Calculated properties

At the DFT-r2SCAN level, ordered CaPt2Sn0.5Si1.5 (P-4m2) shows a Ca 3d PDOS at EF (states/eV/Ca atom) of 0.30, a Pt 5d PDOS at EF (states/eV/Pt atom) of 0.29, a Sn 5s PDOS at EF (states/eV/Sn atom) of 0.036, a Sn 5p PDOS at EF (states/eV/Sn atom) of 0.28 and a Si 3p PDOS at EF (states/eV/Si atom) of 0.38.
At the DFT-r2SCAN level, CoNi (R-3m) shows a Co 3d PDOS at EF (states/eV/Co atom) of 0.98 and a Ni 3d PDOS at EF (states/eV/Ni atom) of 0.83.
According to DFT-r2SCAN, Ba2In3Pd2 (C2/m) has a Ba 5d PDOS at EF (states/eV/Ba atom) of 0.52, a Pd 4d PDOS at EF (states/eV/Pd atom) of 0.22, an In 5s PDOS at EF (states/eV/In atom) of 0.048 and an In 5p PDOS at EF (states/eV/In atom) of 0.60.
According to r2SCAN+rVV10, Cu2Sb4Sr3 (C2/m) has a Sr 4d PDOS at EF (states/eV/Sr atom) of 0.010, a Cu 3d PDOS at EF (states/eV/Cu atom) of 0.002, a Sb 5s PDOS at EF (states/eV/Sb atom) of 0.002 and a Sb 5p PDOS at EF (states/eV/Sb atom) of 0.011.
According to DFT-r2SCAN, Ca3Pt2Ge4 (C2/m) has a Ca 3d PDOS at EF (states/eV/Ca atom) of 0.31, a Pt 5d PDOS at EF (states/eV/Pt atom) of 0.28, a Ge 4s PDOS at EF (states/eV/Ge atom) of 0.027 and a Ge 4p PDOS at EF (states/eV/Ge atom) of 0.38.
At the r2SCAN+rVV10 level, As2SbTeY4 (P2/m) shows an Y 4d PDOS at EF (states/eV/Y atom) of 0.39, a Sb 5s PDOS at EF (states/eV/Sb atom) of 0.002, a Sb 5p PDOS at EF (states/eV/Sb atom) of 0.086, an As 4s PDOS at EF (states/eV/As atom) of 0.002, an As 4p PDOS at EF (states/eV/As atom) of 0.055 and a Te 5s PDOS at EF (states/eV/Te atom) of 0.002.
According to DFT-r2SCAN, HfMnTi2 (Immm) has a Hf 5d PDOS at EF (states/eV/Hf atom) of 0.34, a Ti 3d PDOS at EF (states/eV/Ti atom) of 0.68 and a Mn 3d PDOS at EF (states/eV/Mn atom) of 0.29.
At the r2SCAN+U level, Ba3FeO5 (Fmmm) shows a Ba 5d PDOS at EF (states/eV/Ba atom) of 0.033, a Fe 3d PDOS at EF (states/eV/Fe atom) of 0.41 and an O 2p PDOS at EF (states/eV/O atom) of 0.37.
According to DFT-r2SCAN, Nb2Rh3Zn (P4/mmm) has a Nb 4d PDOS at EF (states/eV/Nb atom) of 1.14, a Rh 4d PDOS at EF (states/eV/Rh atom) of 0.49 and a Zn 3d PDOS at EF (states/eV/Zn atom) of 0.014.
According to DFT-r2SCAN, In (P4132) has an In 5s PDOS at EF (states/eV/In atom) of 0.12 and an In 5p PDOS at EF (states/eV/In atom) of 0.27.
At the DFT-r2SCAN level, AuGe8Y4 (Pmm2) shows an Y 4d PDOS at EF (states/eV/Y atom) of 0.39, an Au 5d PDOS at EF (states/eV/Au atom) of 0.054, a Ge 4s PDOS at EF (states/eV/Ge atom) of 0.021 and a Ge 4p PDOS at EF (states/eV/Ge atom) of 0.21.
According to DFT-r2SCAN, Zr8C4O3 (C2/m) has a Zr 4d PDOS at EF (states/eV/Zr atom) of 0.52, a C 2p PDOS at EF (states/eV/C atom) of 0.10 and an O 2p PDOS at EF (states/eV/O atom) of 0.076.
According to DFT-r2SCAN, Fr2O12Te3U (R-3m) has a U 6d PDOS at EF (states/eV/U atom) of 0.040, a U 5f PDOS at EF (states/eV/U atom) of 0.34, a Te 5s PDOS at EF (states/eV/Te atom) of 0.15, a Te 5p PDOS at EF (states/eV/Te atom) of 0.016 and an O 2p PDOS at EF (states/eV/O atom) of 0.048.
At the DFT-r2SCAN level, Ag6Ba14Rh3 (P3m1) shows a Ba 5d PDOS at EF (states/eV/Ba atom) of 0.72, a Rh 4d PDOS at EF (states/eV/Rh atom) of 0.14 and an Ag 4d PDOS at EF (states/eV/Ag atom) of 0.016.
At the r2SCAN+rVV10 level, BiTe5Y6 (C2/m) shows an Y 4d PDOS at EF (states/eV/Y atom) of 0.86, a Bi 6s PDOS at EF (states/eV/Bi atom) of 0.007, a Bi 6p PDOS at EF (states/eV/Bi atom) of 0.12, a Te 5s PDOS at EF (states/eV/Te atom) of 0.008 and a Te 5p PDOS at EF (states/eV/Te atom) of 0.074.
According to DFT-r2SCAN, Ge6Ho4Zn5 (Cmc21) has a Ho 5d PDOS at EF (states/eV/Ho atom) of 0.11, a Zn 3d PDOS at EF (states/eV/Zn atom) of 0.004, a Ge 4s PDOS at EF (states/eV/Ge atom) of 0.007 and a Ge 4p PDOS at EF (states/eV/Ge atom) of 0.082.
At the DFT-r2SCAN level, YScNiRu (P4mm) shows an Y 4d PDOS at EF (states/eV/Y atom) of 0.28, a Sc 3d PDOS at EF (states/eV/Sc atom) of 0.29, a Ni 3d PDOS at EF (states/eV/Ni atom) of 0.25 and a Ru 4d PDOS at EF (states/eV/Ru atom) of 0.26.
At the DFT-r2SCAN level, Pd3Sc2Ti (Cmmm) shows a Sc 3d PDOS at EF (states/eV/Sc atom) of 0.67, a Ti 3d PDOS at EF (states/eV/Ti atom) of 1.24 and a Pd 4d PDOS at EF (states/eV/Pd atom) of 0.19.
According to DFT-r2SCAN, B2Co3V2 (Cmmm) has a V 3d PDOS at EF (states/eV/V atom) of 0.77, a Co 3d PDOS at EF (states/eV/Co atom) of 0.66 and a B 2p PDOS at EF (states/eV/B atom) of 0.048.
At the DFT-r2SCAN level, Y2IrSi (P21/m) shows an Y 4d PDOS at EF (states/eV/Y atom) of 0.60, an Ir 5d PDOS at EF (states/eV/Ir atom) of 0.38 and a Si 3p PDOS at EF (states/eV/Si atom) of 0.50.
At the DFT-r2SCAN level, GeInMg4Pt2 (P-6m2) shows a Pt 5d PDOS at EF (states/eV/Pt atom) of 0.11, an In 5s PDOS at EF (states/eV/In atom) of 0.043, an In 5p PDOS at EF (states/eV/In atom) of 0.34, a Ge 4s PDOS at EF (states/eV/Ge atom) of 0.050 and a Ge 4p PDOS at EF (states/eV/Ge atom) of 0.25.
According to DFT-r2SCAN, BaMg2PtAg (I4mm) has a Ba 5d PDOS at EF (states/eV/Ba atom) of 0.72, a Pt 5d PDOS at EF (states/eV/Pt atom) of 0.15 and an Ag 4d PDOS at EF (states/eV/Ag atom) of 0.035.
At the DFT-r2SCAN level, Ca2CuZn7 (P-4m2) shows a Ca 3d PDOS at EF (states/eV/Ca atom) of 0.71, a Cu 3d PDOS at EF (states/eV/Cu atom) of 0.088 and a Zn 3d PDOS at EF (states/eV/Zn atom) of 0.008.
According to r2SCAN+U, epsilon-OTi has a Ti 3d PDOS at EF (states/eV/Ti atom) of 0.17 and an O 2p PDOS at EF (states/eV/O atom) of 0.024.
According to DFT-r2SCAN, AlC2SbV4 (P-6m2) has a V 3d PDOS at EF (states/eV/V atom) of 0.97, an Al 3p PDOS at EF (states/eV/Al atom) of 0.13, a C 2p PDOS at EF (states/eV/C atom) of 0.068, a Sb 5s PDOS at EF (states/eV/Sb atom) of 0.055 and a Sb 5p PDOS at EF (states/eV/Sb atom) of 0.27.
According to DFT-r2SCAN, Mo5Nb6Rh (Immm) has a Nb 4d PDOS at EF (states/eV/Nb atom) of 0.35, a Mo 4d PDOS at EF (states/eV/Mo atom) of 0.61 and a Rh 4d PDOS at EF (states/eV/Rh atom) of 0.41.
At the DFT-r2SCAN level, C3Co3Cr4Zr2 (C2/c) shows a Zr 4d PDOS at EF (states/eV/Zr atom) of 0.44, a Cr 3d PDOS at EF (states/eV/Cr atom) of 0.76, a Co 3d PDOS at EF (states/eV/Co atom) of 0.82 and a C 2p PDOS at EF (states/eV/C atom) of 0.096.
At the DFT-r2SCAN level, As2BiZr5 (I4/mcm) shows a Zr 4d PDOS at EF (states/eV/Zr atom) of 0.68, a Bi 6s PDOS at EF (states/eV/Bi atom) of 0.009, a Bi 6p PDOS at EF (states/eV/Bi atom) of 0.053, an As 4s PDOS at EF (states/eV/As atom) of 0.008 and an As 4p PDOS at EF (states/eV/As atom) of 0.083.
At the DFT-r2SCAN level, BLa2Rh6Sn (R-3m) shows a La 5d PDOS at EF (states/eV/La atom) of 0.20, a La 4f PDOS at EF (states/eV/La atom) of 0.047, a Rh 4d PDOS at EF (states/eV/Rh atom) of 0.80, a Sn 5s PDOS at EF (states/eV/Sn atom) of 0.018, a Sn 5p PDOS at EF (states/eV/Sn atom) of 0.25 and a B 2p PDOS at EF (states/eV/B atom) of 0.24.
At the DFT-r2SCAN level, PdV3S6 (P-1) shows a Pd 4d PDOS at EF (states/eV/Pd atom) of 0.30, a V 3d PDOS at EF (states/eV/V atom) of 0.65 and a S 3p PDOS at EF (states/eV/S atom) of 0.16.
At the DFT-r2SCAN level, S2Sc5Si2 (Cmce) shows a Sc 3d PDOS at EF (states/eV/Sc atom) of 1.02, a Si 3p PDOS at EF (states/eV/Si atom) of 0.096 and a S 3p PDOS at EF (states/eV/S atom) of 0.040.
At the DFT-r2SCAN level, Ca2MgAu4Si3 (P-4m2) shows a Ca 3d PDOS at EF (states/eV/Ca atom) of 0.44, an Au 5d PDOS at EF (states/eV/Au atom) of 0.11 and a Si 3p PDOS at EF (states/eV/Si atom) of 0.48.